In the lab, MnSiO3 (rhodonite, P-1) shows a formation enthalpy of -1320.9 kJ/mol (298.15 K). r2SCAN+U gives manganese(II) metasilicate (I41/a, #88) a formation enthalpy of -2.6 eV per atom.